crystal  symmetry  system  theory  result
Sn3AsP2  I4/mmm  -  r²SCAN  shear modulus of elasticity 46.8 GPa; modulus of elasticity 117 GPa; transverse contraction ratio 0.25; density ρ 6.15 g/cm^3; bulk modulus 78.0 GPa; universal anisotropy 0.45
silicon disulfide  Pna21  at 600 K  r²SCAN  median phonon MFP for thermal transport 21 nm; median group velocity vg of the heat carriers 2.8 km s⁻¹; median τph (heat carriers) 6.6 ps